First-principles data

DFT (r2SCAN) gives Hf3Zr3FeGa2 in P-62m a D_calc of 9.45 g/cc.

DFT (r2SCAN) gives Sr2Sc2O5 in Pbam a D_calc of 4.44 g/cc, an energy above the convex hull of competing phases of 50 meV atom⁻¹ and a cohesive energy (E_coh) of 6.32 eV per atom.

DFT (PBEsol) gives Co2MnPdV4 in I4/mmm, no. 139 a D_calc of 8.160 g/cc, an average nearest-neighbor distance ⟨d_NN⟩ of 2.518 angstrom, a unit-cell parameter a of 5.851 angstrom, a unit cell dimension c of 5.741 angstrom and an average V-site bond length (8 nearest neighbors) of 2.518 angstrom.

hybrid DFT (HSE06) predicts that AuAlSnSe4 in I-4 has a D_calc of 5.822 g/cc, an average nearest-neighbor distance ⟨d_NN⟩ of 2.457 angstrom, a unit-cell parameter a of 5.822 angstrom, a unit cell dimension c of 11.09 angstrom and an average Au-site bond length (4 nearest neighbors) of 2.621 angstrom.

Experimentally, InAs (cubic, F-43m) has a density of 5.67 g/cm³ (298 K). DFT (PBEsol) predicts that InAs (indium(III) arsenide) in I4/m, no. 87 has a D_calc of 6.884 g/cc, an average nearest-neighbor distance ⟨d_NN⟩ of 2.759 angstrom, a unit-cell parameter a of 11.15 angstrom, a unit cell dimension c of 2.947 angstrom and an average As-site bond length (8 nearest neighbors) of 2.995 angstrom.

Experiment gives WO3 (triclinic, P-1) a density of 7.16 g/cm³. r²SCAN+U gives WO3 (tungstic oxide) in P2_1/c, no. 14 a D_calc of 7.27 g/cc and an energy above the convex hull of competing phases of -57 meV atom⁻¹.

DFT (r2SCAN) predicts that Hf5ZrN3 in C2/m has a D_calc of 12.22 g/cc, an energy above the convex hull of competing phases of 12 meV atom⁻¹, a cohesive energy (E_coh) of 7.12 eV per atom and a DOS(E_F) of 0.41 per eV per atom.

DFT (r2SCAN) gives TiWRe2 in R-3m a D_calc of 16.55 g/cc, an energy above the convex hull of competing phases of 35 meV atom⁻¹, a cohesive energy (E_coh) of 7.22 eV per atom and a DOS(E_F) of 0.29 per eV per atom.

DFT (r2SCAN) gives InNi4Sc in F-43m, no. 216 a D_calc of 8.21 g/cc, an energy above the convex hull of competing phases of -54 meV atom⁻¹, a cohesive energy (E_coh) of 4.57 eV per atom and a DOS(E_F) of 0.74 per eV per atom.

DFT-LDA predicts that ErHg2Mg in Fm-3m, no. 225 has a D_calc of 11.84 g/cc and a DOS(E_F) of 0.31 per eV per atom.

r²SCAN+U predicts that CuEuLaO4 in I4mm, no. 107 has a D_calc of 7.27 g/cc.

DFT (r2SCAN) predicts that AlAu2Y in Fm-3m, no. 225 has a D_calc of 10.82 g/cc, an average nearest-neighbor distance ⟨d_NN⟩ of 2.940 angstrom, a unit-cell parameter a of 6.790 angstrom and an average Al-site bond length (8 nearest neighbors) of 2.940 angstrom.